First-principles data

We ran PBEsol on FeNi5Ga2 (I4/mmm) and found that its conventional cell volume (16 atoms) is 178.6 Å³.
When La2I2Br (C2/m) is calculated with r2SCAN+D4, the unit cell volume (20 atoms) is 788.4 Å³.